DFT results

Compound & Symmetry & Functional & r2SCAN refractive index & Δn (r2SCAN) \\
\hline
B2 H2 Na2 O5 & C2 & r²SCAN, on the structure from r²SCAN, of the electrons alone, at long wavelengths & 1.527 & 0.162 \\